Computed values

Crystal	Symmetry	Theory	Ba 5p orbital occupancy per atom	DOS-weighted average of E − E_VBM over occupied Ba 5p states [eV]	Hf 5d orbital occupancy per atom	Ti 3d orbital occupancy per atom	S 3p orbital occupancy per atom	DOS-weighted average of E − E_VBM over occupied S 3p states [eV]
Ba2HfTiS6	R-3m	DFT (r2SCAN)	6.0	-12.93	2.8	2.6	4.9	-2.48